Formula & Symmetry & Functional & Result \\
\hline
MgCd$_2$O$_3$ (magnesium cadmium oxide) & P3m1 & PET-OMAD-S (machine-learned potential) & cell volume V (Z = 2) 177.3 Å³; volume per atom 14.78 Å³ \\
WTa$_3$Se$_2$Te$_6$ & P3m1 & rVV10 & unit cell volume 318.4 Å³; number of atoms in the cell 12 \\
CeOs$_3$B$_2$ (cerium osmium boride) & P6/mmm & r2SCAN meta-GGA & unit cell volume (Z = 1) 80.52 Å³ \\
cerium fluorosulfide & P6$_3$/mmc & SevenNet-l3i5 (machine-learned potential) & volume of the unit cell 111.9 Å³; number of atoms in the cell 6 \\
Ca2MgRh2 & Immm & DFT (PBEsol) & cell volume V 208.1 Å³; number of formula units Z 2 \\
CsRbLi$_4$BiSb & Pmm2 & vdW-DF2 & unit cell volume 266.7 Å³; number of atoms in the cell 8; volume per atom 33.34 Å³ \\
Na$_2$SnSTe$_2$ & P3m1 & HSE06 hybrid DFT & unit-cell volume (6 atoms) 165.3 Å³; volume per atom 27.56 Å³ \\
TaSe2 & P63/mmc & PBE+D3(BJ) & cell volume V (6 atoms) 128.9 Å³ \\